According to PBEsol+SOC, PtMo2Ti3 (P4/mmm) has a DOS near EF (about ±0.2 eV) of 1.014 states/eV per atom.

According to HISS, FeCrH (Pmma) has a DOS near EF (about ±0.2 eV) of 0.480 states/eV per atom.

According to r2SCAN meta-GGA, Ga2Co4Y2La (C2/m) (+2.25% [001] uniaxial strain) has a DOS near EF (about ±0.2 eV) of 0.649 states/eV per atom, a spin polarisation near the Fermi level of -19.01 % and a maximum site-projected spin moment of 1.537 μB.

According to r2SCAN meta-GGA, Co2IrNb (Amm2) has a DOS near EF (about ±0.2 eV) of 0.749 states/eV per atom.

According to HSE12, Sn2AuNi2 (P3m1) has a DOS near EF (about ±0.2 eV) of 0.267 states/eV per atom.

At the r2SCAN meta-GGA level, MgScRh (P-62m) shows a DOS near EF (about ±0.2 eV) of 0.583 states/eV per atom.

At the r2SCAN+rVV10 level, GaTi4B2S (P-6m2) shows a DOS near EF (about ±0.2 eV) of 0.455 states/eV per atom.

According to SCAN+rVV10, the (110) facet of inverse Heusler CoMn2Sb (film thickness 8.3 Å) has a DOS near EF (about ±0.2 eV) of 0.496 states/eV per atom, a spin polarisation near the Fermi level of -10.71 % and a maximum site-projected spin moment of 3.876 μB.

According to r2SCAN+rVV10, FeTi2Si2 (Immm) (+3% shear strain between [001] and [010]) has a DOS near EF (about ±0.2 eV) of 0.685 states/eV per atom.

At the LAK level, PbFeBa2O6 (Fm-3m) (P = 9 GPa) (remark: not the ground state) shows a DOS near EF (about ±0.2 eV) of 0.109 states/eV per atom, a spin polarisation near the Fermi level of 99.19 % and a maximum site-projected spin moment of 3.486 μB.

At the r2SCAN meta-GGA level, the (100) facet of Au2NpSi2 (I4/mmm) (film thickness 8.3 Å) shows a DOS near EF (about ±0.2 eV) of 0.414 states/eV per atom, a spin polarisation near the Fermi level of 37.56 % and a maximum site-projected spin moment of 4.064 μB.

According to HSE06 hybrid DFT, Pt2ScLa (Amm2) has a DOS near EF (about ±0.2 eV) of 0.496 states/eV per atom, an average Fermi velocity of 4.736 10⁵ m/s, a GH of 32.35 GPa, a VRH-averaged elastic modulus E of 87.76 GPa, an isotropic Poisson ratio (VRH) of 0.356 and a longitudinal sound velocity vl (polycrystalline) of 3.656 km s⁻¹.

At the r2SCAN meta-GGA level, Pt2Ta (Fd-3m) (constrained to the TaCo2 lattice) shows a DOS near EF (about ±0.2 eV) of 0.685 states/eV per atom, a GH of 305.4 GPa, a VRH-averaged elastic modulus E of 811.2 GPa, an elastic tensor component C11 of 1072 GPa, an elastic tensor component C12 of 642.7 GPa and an elastic tensor component C44 of 386.9 GPa.

At the DFT (PBEsol) level, Au5Zn4Sn (P4/mmm) (remark: doubtful) shows a DOS near EF (about ±0.2 eV) of 0.276 states/eV per atom.

At the DFT (PBEsol) level, the (10-10) surface of Zr3FeAl3Si2 (P-62m) (11.4 Å film) shows a DOS near EF (about ±0.2 eV) of 0.447 states/eV per atom.

According to WC, LaYSi2 (Amm2) (constrained to the CaLaSi2 lattice) has a DOS near EF (about ±0.2 eV) of 0.744 states/eV per atom and an average Fermi velocity of 3.030 10⁵ m/s.

At the DFT (PBEsol) level, Ti (R-3m) (-1.6% [1-100] uniaxial strain) shows a DOS near EF (about ±0.2 eV) of 1.249 states/eV per atom, an average Fermi velocity of 2.729 10⁵ m/s, a strain energy of 1.814 meV/atom and a uniaxial stress σ (positive in tension) of -1.966 GPa.

At the DFT-LDA level, the (110) facet of FeZr3N (Cmcm) (film thickness 12.5 Å) shows a DOS near EF (about ±0.2 eV) of 0.765 states/eV per atom.

According to PBEsol+SOC, RuW4Ta (Cmm2) has a DOS near EF (about ±0.2 eV) of 0.829 states/eV per atom.

According to r2SCAN meta-GGA, the (110) surface of AgCu2 (I4/mmm) (9.6 Å film) has a DOS near EF (about ±0.2 eV) of 0.238 states/eV per atom.

According to r2SCAN+SOC, InTi4 (Immm) has a DOS near EF (about ±0.2 eV) of 1.023 states/eV per atom.

According to WC, MgSrSi (P42/mmc) has a DOS near EF (about ±0.2 eV) of 0.244 states/eV per atom.

According to OFR2, BiSn2Zn2AsSb2 (P1) (+2.4% [001] uniaxial strain) has a DOS near EF (about ±0.2 eV) of 0.032 states/eV per atom.

At the HSE06 hybrid DFT level, Ta3B2 (P4/mbm) (+1.5% [100] uniaxial strain) shows a DOS near EF (about ±0.2 eV) of 0.207 states/eV per atom.